## VNiSn [Cmcm]
GGA-PBE results
conventional cell volume: 184.0 Å³
number of formula units Z: 4
volume per atom: 15.33 Å³

## Sn<sub>2</sub>S<sub>3</sub>Se [R-3m]
PET-OMAD-S (machine-learned potential) results
conventional cell volume (hexagonal axes): 851.8 Å³
number of atoms in the cell: 36